Calculated properties

compound & space group & case & theory & remark & result \\
\hline
C & Fd-3m & Al on C's site & HSE06 & - & donor level (0/+) above E$_{v}$ 0.21 eV; donor level (0/+) below E$_{c}$ 5.09 eV; acceptor level (-/0) above E$_{v}$ 0.98 eV; acceptor level (-/0) below E$_{c}$ 4.32 eV \\
amorphous Zr$_{33.33}$O$_{66.67}$ & - & Y-on-Zr substitution, average over sites & HSE06 & this method failed its lab check; a learned potential made the glass; the carrier often lies away from the defect & acceptor level (-/0) above E$_{v}$ 0.97 eV; acceptor level (-/0) below E$_{c}$ 4.24 eV \\
cubic Y$_{2}$O$_{3}$ & - & F-on-O substitution & PBE0 & - & transition level (-/+) above E$_{v}$ 5.47 eV \\
X1-Lu$_{2}$SiO$_{5}$ & - & vacant O site, on the 4e position, fractional coordinates 0.4, 0.7, 0.5 & HSE06 & further charges may be stable & transition level (0/2+) above E$_{v}$ 3.47 eV; transition level (0/2+) below E$_{c}$ 2.88 eV \\
amorphous Hf$_{33.33}$O$_{66.67}$ & - & Si-on-O substitution, average over sites & HSE06 & this method failed its lab check; a learned potential made the glass & double acceptor level (2-/-) above E$_{v}$ 4.34 eV; double acceptor level (2-/-) below E$_{c}$ 1.31 eV; transition level (0/2+) above E$_{v}$ 3.81 eV; transition level (0/2+) below E$_{c}$ 1.84 eV; transition level (2-/0) above E$_{v}$ 4.44 eV; transition level (2-/0) below E$_{c}$ 1.21 eV \\
Y4N2S3 & Pnnm & Y vacancy, site 4g at 0.28 0.16 0 & r2SCAN with HSE06 band edges & - & transition level (-/+) above E$_{v}$ 1.41 eV; transition level (-/+) below E$_{c}$ 0.71 eV; transition level (3-/-) above E$_{v}$ 1.74 eV; transition level (3-/-) below E$_{c}$ 0.39 eV \\
monoclinic Zn$_{3}$Te$_{2}$Se & #9 & Li-on-Zn substitution, 4a position with (x, y, z) = (0, 0.08, 0) & HSE06 & - & acceptor level (-/0) above E$_{v}$ 0.06 eV; acceptor level (-/0) below E$_{c}$ 2.17 eV \\
triclinic BiZn$_{2}$VO$_{6}$ & #2 & vacant vanadium site & r2SCAN with HSE06 band edges & - & double donor level (+/2+) above E$_{v}$ 0.67 eV; double donor level (+/2+) below E$_{c}$ 3.38 eV; donor level (0/+) above E$_{v}$ 1.55 eV; donor level (0/+) below E$_{c}$ 2.50 eV \\